compound  symmetry  theory  result
Nb$_3$Ni$_2$  No. 139  r²SCAN+rVV10  conventional cell volume (10 atoms) 147.4 Å³
C$_4$H$_4$N$_8$  No. 14  r²SCAN+rVV10  volume of the conventional unit cell (Z = 2) 319.0 Å³